Simulation summary

HSE06 predicts that FeGe2O4 (Imma, No. 74) has a calculated least direct gap of 2.15 eV. r²SCAN gives Ca3RhAg (Fmmm, No. 69) an interband ε2 (3 eV) of 5.5 and an interband ε2 (5 eV) of 3.9. HSE06 + SOC predicts that holes in Ag2SnSe2S (Cmc21) has a Seebeck coefficient at 300 K (doping 1e+18 per cm³) of 598 μV/K, a Seebeck coefficient at 300 K (doping 1e+19 per cm³) of 400 μV/K, a Seebeck coefficient at 300 K (doping 1e+20 per cm³) of 209 μV/K and a Seebeck coefficient at 300 K (doping 1e+21 per cm³) of 66 μV/K. HSE06 predicts that BaCo2Si (P6_3/mmc, No. 194) (-3.6% isotropic strain within the (0001) plane) has a net moment of 0.78 μB per atom. r²SCAN gives the (210) surface of Ca2BN2H (Pnma) (ending in N over H) an outer atoms move out from slab middle (N) of -0.21 Å. r²SCAN predicts that LaCo2Ga2 (Fmmm, No. 69) has a nearest neighbours (Co–Co) of 2.25 Å, a nearest neighbours (Co–Ga) of 2.50 Å and a nearest neighbours (La–Co) of 3.03 Å. r2SCAN + SOC gives valence-band holes in zinc tantalate (ZnTa2O6) (P4_2/mnm, No. 136) a highest power factor over relaxation time (300 K) of 6.6 ×10¹⁰ W/(m K² s), a highest power factor over relaxation time (600 K) of 21 ×10¹⁰ W/(m K² s) and a highest power factor over relaxation time (900 K) of 32 ×10¹⁰ W/(m K² s). G₀W₀@r2SCAN+U with spin-orbit coupling predicts that In3VO6 (R-3) (start: r²SCAN+U) has a splitting of the conduction edge between the spins by G0W0 from r2SCAN+U with spin-orbit coupling of 0.09 eV. LDA predicts that Ta3Pd2 (I4/mmm) has a volume of 16.0 Å³ per atom. DD-r2SCANH gives GaAl2P3 (P31m, No. 157) a calculated band gap of 2.63 eV. r²SCAN gives inverse spinel nickel thioindate (Imma, No. 74) a mean on site force constant (Ni) of 92 N/m, a mean on site force constant (In) of 139 N/m and a mean on site force constant (S) of 127 N/m. r2SCANh predicts that Zn16PbGe7Si8As32 (P-4) (no spin) has a volume of 22.1 Å³ per atom.